* In5RhCa [P4/mmm]: r2SCAN meta-GGA conventional cell volume (7 atoms) 162.7 Å³, volume per atom 23.24 Å³
* Sc3BiSe6 [Pm]: HSE06+D3(BJ) conventional cell volume 239.2 Å³, number of atoms in the cell 10
* ordered HgS0.75Se0.25 [P3m1]: r2SCAN meta-GGA conventional cell volume (8 atoms) 215.2 Å³, volume per atom 26.90 Å³
* BiSc4Se3 [I4/mmm]: HSE06 hybrid DFT conventional cell volume 351.0 Å³, number of atoms in the cell 16
* YbCd6 [I23]: PBE0 conventional cell volume (Z = 24) 3916 Å³, volume per atom 23.31 Å³
* alpha-magnesium antimonide: DFT-LDA conventional cell volume (Z = 1) 125.7 Å³
* Ag6As4O13F [Cm]: r2SCAN meta-GGA conventional cell volume (48 atoms) 758.9 Å³, volume per atom 15.81 Å³
* rutile TaO2 [P42/mnm]: DFT (PBE) conventional cell volume (6 atoms) 71.88 Å³